Calculated properties

FeCoNi2Ge2 (P-3m1) by r2SCAN meta-GGA -> net magnetic moment per f.u. 0.00 μB
NaFeO2 (Pmmn) by r2SCAN+U+rVV10 -> total magnetic moment per formula unit 0.00 μB
KZnGaAs2 (Pnma) by HSE06+D3 -> net moment per formula unit 0.00 μB
Cs2AgCrS4 (Fddd) by r2SCAN+rVV10 -> net magnetic moment per f.u. 1.00 μB
Ca2MnMoO6 (R-3m) by PBE+U -> total magnetic moment 0.00 μB/formula unit
Ca5IrHg2 (Fmmm) by r2SCAN meta-GGA -> magnetic moment 0.00 μB/formula unit
MgCd2Cu2O5 (Cm) by DFT-LDA (remark: not the ground state) -> total spin moment 1.10 μB/formula unit
YInSiO5 (C2/c) by r2SCAN meta-GGA -> magnetic moment 0.00 μB per formula unit
CaSi2B2O8 (Pnma) by r2SCAN meta-GGA -> total spin moment per formula unit 0.00 μB
Mg2Sc2O5 (P2/m) by r2SCAN meta-GGA -> total spin moment per formula unit 0.00 μB
RbNiFeF6 (P-6m2) by r2SCAN meta-GGA -> magnetic moment 0.00 μB/formula unit
NbPTe3Se (C2/c) by r2SCAN+rVV10 -> magnetic moment 0.00 μB per formula unit
Cs2Ga2O(BO3)2 (P-31c) by r2SCAN meta-GGA -> net magnetic moment 0.00 μB/formula unit
SrPb3V2O8 (Amm2) by r2SCAN meta-GGA (remark: another spin order may be lower) -> net magnetic moment 2.00 μB per formula unit
C32H28Cl2CuN4O2 (P-1) by r2SCAN+rVV10 -> magnetic moment 1.00 μB per formula unit
TiF2 (Amm2) by r2SCAN+U -> total spin moment 0.00 μB/formula unit
K2PdBr2Cl2 (C2) by r2SCAN+rVV10 -> M_tot 0.00 μB per formula unit
Ir10CoNi (I4/mmm) by r2SCAN meta-GGA (remark: another spin order may be lower) -> magnetic moment per formula unit 3.21 μB
TlAgMn3Te4 (Ima2) by r2SCAN+rVV10 -> total spin moment per formula unit 0.00 μB
CuPdNi2 (P2/m) by optB88-vdW (remark: another spin order may be lower) -> net magnetic moment 1.31 μB/formula unit
K3NbAs2 (Ibam) by r2SCAN meta-GGA -> total magnetic moment 0.00 μB/formula unit
MnPdCo6 (P-6m2) by DFT (PBEsol) (remark: another spin order may be lower) -> total magnetic moment per formula unit 12.61 μB
W2Fe3Ge (P6_3/mmc) by r2SCAN+rVV10 -> magnetic moment per formula unit 7.49 μB
L21 ScNi2Al by DFT (PBEsol) -> total magnetic moment 0.00 μB/formula unit
LiP5 (Cmc21) by r2SCAN meta-GGA -> net magnetic moment 0.00 μB per formula unit
Co2Cu2Ni3 (Cm) by DFT (PBEsol) (remark: another spin order may be lower) -> M_tot 4.94 μB per formula unit
Co4Ga (I4/m) by DFT-LDA -> net magnetic moment 4.70 μB per formula unit
TiNb10VB24 (P-6m2) by r2SCAN meta-GGA -> total spin moment 0.00 μB per formula unit
NaIn3Se3 (Pnnm) by r2SCAN+rVV10 -> total magnetic moment 0.00 μB per formula unit
CoZn4 (I4/m) by r2SCAN meta-GGA -> total magnetic moment 1.01 μB/formula unit
gamma'-MoC by r2SCAN+rVV10 -> total magnetic moment per formula unit 0.00 μB
MgSO4 (P-43m) by HSE06 hybrid DFT -> net magnetic moment 0.00 μB/formula unit